Calculated properties

tetragonal Cl5CuK2(112) (I4mm, #107) / r²SCAN+rVV10 (remark: may be polar) / γ_surf: 0.2 J/m2
CaNb3O6 (Immm) / r²SCAN shifted to the HSE06 gap / calculated absorption edge offset above E_g: 0.10 eV / direct absorption edge (α = 10 μm⁻¹): 0.72 eV / direct absorption coefficient at 589 nm: 19 per μm / limiting efficiency of a 0.5-micrometre-thick solar cell based on the direct absorption spectrum: 12.7 %
Ti4N3 (Cmmm) / r²SCAN / density of states at the Fermi energy: 0.52 per eV per atom
rhombohedral Ba2CuO6Re (R-3m, #166) / r²SCAN / valence-band hole effective mass within the ab plane: 1.8 m_0 / effective hole mass along the crystallographic c axis: 6.3 m_0